First-principles data

Compound & Symmetry & Method & Remark & Result \\
\hline
MnGe & P6/mmm & DFT-LDA & - & magnetic moment 2.01 μB per formula unit \\
FeNi4N & Cmmm & r2SCAN meta-GGA & the magnetic order is undecided & magnetic moment 0.00 μB/formula unit \\
Na₄Cu₂NiF₁₀ & P2₁ & r2SCAN meta-GGA & - & total magnetic moment 0.00 μB per formula unit \\
PtCoNi6 & P4/mmm & DFT (PBEsol) & another spin order may be lower & total spin moment 6.02 μB/formula unit \\
TlGa₃O₆ & Pna2₁ & r2SCAN meta-GGA & - & magnetic moment 0.00 μB per formula unit \\
Ba6Pd2Ag & P-31m & r2SCAN meta-GGA & - & total magnetic moment 0.00 μB/formula unit \\
ThOTe & R3̄m & r2SCAN+rVV10 & - & magnetic moment 0.00 μB per formula unit \\
In₂₄WAs₇Te₂₄ & Cm & r2SCAN+rVV10 & the magnetic order is undecided & total magnetic moment per formula unit 1.00 μB \\
α-KYbW₂O₈ & - & PBE+D3 & - & net moment per formula unit 1.00 μB \\
FeAl(PO₄)₂ & C2 & r2SCAN+U & - & magnetic moment per formula unit 0.00 μB \\
Rh₃Co₁₃ & Cmm2 & BEEF-vdW & another spin order may be lower & net moment 23.01 μB per formula unit \\
K₂V₂O₅ & C2/m & r2SCAN+U & - & magnetic moment per formula unit 0.00 μB \\
Cu₂Ga₄Te₇ & C2 & r2SCAN+rVV10 & - & total magnetic moment 0.00 μB per formula unit \\
Ba₂ZnGaN & P2₁/m & r2SCAN+rVV10 & - & total magnetic moment per formula unit 0.00 μB \\
C₃H₃O₂Br & Cmc2₁ & r2SCAN+D4 & - & net magnetic moment 0.00 μB/formula unit \\
V₂S₃Te & P3m1 & DFT-LDA & another spin order may be lower & net moment 1.11 μB per formula unit \\